1. GaSb/In0.3125Ga0.6875As0.5625Sb0.4375 on GaSb(001): HSE06 with spin–orbit coupling electron barrier from the first layer into the second -0.551 eV, hole barrier from the first layer into the second 0.172 eV, theoretical first layer's gap 0.589 eV, theoretical second layer's gap 0.210 eV
2. MgSe0.375S0.625/Mg0.5Hg0.5S interface, strained to InP (001): HSE06 with spin–orbit coupling electron barrier from the first layer into the second -1.427 eV, hole barrier from the first layer into the second -0.439 eV, theoretical first layer's gap 3.826 eV, theoretical second layer's gap 1.959 eV
3. Ga0.8125Al0.1875P/Al0.9375In0.0625P interface, strained to Ga0.8125Al0.1875P (001): HSE06 with spin–orbit coupling electron barrier from the first layer into the second -0.475 eV, hole barrier from the first layer into the second 0.391 eV, theoretical first layer's gap 2.24 eV, theoretical second layer's gap 2.16 eV
4. Ga0.4375Al0.5625N/Ga0.6875Al0.3125N interface, strained to AlN (0001): HSE06 with spin–orbit coupling electron barrier from the first layer into the second -0.339 eV, theoretical first layer's gap 4.539 eV, theoretical second layer's gap 3.965 eV
5. β-Ga2O3/β-Ga1.75Al0.25O3 interface, strained to β-Al0.25In0.25Ga1.5O3 (−201): a dielectric-dependent hybrid with spin–orbit coupling electron barrier from the first layer into the second 0.169 eV, theoretical first layer's gap 4.891 eV, theoretical second layer's gap 5.054 eV
6. Mg0.0625Cd0.9375S/Ga0.25In0.75P interface, strained to Mg0.0625Cd0.9375S (110): HSE06 with spin–orbit coupling (remark: this method failed a lab check: barrier for electrons) electron barrier from the first layer into the second 0.183 eV
7. In0.875Ga0.125As0.875P0.125/In0.8125Al0.1875As0.875P0.125 interface, strained to InAs (001): HSE06 with spin–orbit coupling electron barrier from the first layer into the second 0.241 eV, hole barrier from the first layer into the second 0.098 eV, theoretical first layer's gap 0.333 eV, theoretical second layer's gap 0.673 eV
8. ZnSe0.5625S0.4375/Zn0.875Hg0.125Se interface, strained to ZnSe (001): HSE06 with spin–orbit coupling electron barrier from the first layer into the second -0.380 eV, hole barrier from the first layer into the second -0.322 eV, theoretical first layer's gap 2.549 eV, theoretical second layer's gap 1.847 eV
9. Zn0.6875Hg0.3125Te/MgSe interface, strained to Zn0.25Cd0.75Se (001): HSE06 with spin–orbit coupling electron barrier from the first layer into the second 0.402 eV, hole barrier from the first layer into the second 1.96 eV, theoretical first layer's gap 1.11 eV, theoretical second layer's gap 3.47 eV
10. Ge/ZnSe0.75S0.25 interface, strained to Ge (110): HSE06 with spin–orbit coupling (remark: this method failed a lab check: barrier for electrons) electron barrier from the first layer into the second 0.024 eV
11. GaSb/In0.9375Ga0.0625As0.8125P0.1875 interface, strained to GaSb (110): HSE06 with spin–orbit coupling electron barrier from the first layer into the second -0.908 eV, hole barrier from the first layer into the second 0.628 eV, theoretical first layer's gap 0.593 eV, theoretical second layer's gap 0.313 eV
12. In0.8125Al0.125Ga0.0625As/In0.3125Al0.6875As0.25Sb0.75 interface, strained to In0.875Al0.125As (001): HSE06 with spin–orbit coupling electron barrier from the first layer into the second 1.15 eV, hole barrier from the first layer into the second -0.393 eV, theoretical first layer's gap 0.559 eV, theoretical second layer's gap 1.32 eV
13. Ga0.625Al0.375As/Al0.6875In0.3125P interface, strained to GaAs (001): HSE06 with spin–orbit coupling electron barrier from the first layer into the second -0.312 eV, hole barrier from the first layer into the second 0.586 eV, theoretical first layer's gap 1.812 eV, theoretical second layer's gap 2.087 eV
14. Al0.125Ga0.875As0.5625Sb0.4375/Al0.25In0.75As interface, strained to InP (001): HSE06 with spin–orbit coupling electron barrier from the first layer into the second -0.337 eV, hole barrier from the first layer into the second 0.372 eV, theoretical first layer's gap 0.843 eV, theoretical second layer's gap 0.878 eV
15. KNbO3/BaGe0.75Zr0.25O3 interface, strained to KNbO3 (001): a dielectric-dependent hybrid with spin–orbit coupling (remark: this method failed a lab check: barrier for electrons) electron barrier from the first layer into the second 1.022 eV
16. Al0.375Ga0.625As/Al0.875Ga0.125As on GaAs(001): HSE06 with spin–orbit coupling electron barrier from the first layer into the second -0.142 eV, hole barrier from the first layer into the second 0.294 eV, theoretical first layer's gap 1.812 eV, theoretical second layer's gap 1.965 eV
17. In0.125Ga0.875As0.0625Sb0.9375/GaSb interface, strained to GaSb (001): HSE06 with spin–orbit coupling electron barrier from the first layer into the second 0.163 eV, hole barrier from the first layer into the second 0.013 eV, theoretical first layer's gap 0.413 eV, theoretical second layer's gap 0.589 eV
18. SrTi0.75Sn0.25O3/LaAlO3 interface, strained to La0.5Y0.5Al0.5Sc0.5O3 (001): a dielectric-dependent hybrid with spin–orbit coupling (remark: this method failed a lab check: barrier for electrons) electron barrier from the first layer into the second 1.69 eV
19. In0.625Ga0.375P0.625Sb0.375/Cd0.8125Mg0.1875S0.875Te0.125 interface, strained to AlAs0.5625Sb0.4375 (110): HSE06 with spin–orbit coupling (remark: this method failed a lab check: barrier for electrons) electron barrier from the first layer into the second -0.223 eV
20. β-Al0.5In0.25Ga1.25O3/β-Al0.5Ga1.5O3 on β-Al0.5Ga1.5O3(001): a dielectric-dependent hybrid with spin–orbit coupling electron barrier from the first layer into the second 0.239 eV, theoretical first layer's gap 5.241 eV, theoretical second layer's gap 5.547 eV
21. CdSe/MgSe interface, strained to Zn0.375Cd0.625Se (001): HSE06 with spin–orbit coupling electron barrier from the first layer into the second 1.29 eV, hole barrier from the first layer into the second 0.894 eV, theoretical first layer's gap 1.33 eV, theoretical second layer's gap 3.52 eV
22. Ga0.9375Al0.0625As/Ge interface, strained to GaAs (110): HSE06 with spin–orbit coupling (remark: this method failed a lab check: barrier for electrons) electron barrier from the first layer into the second -0.0378 eV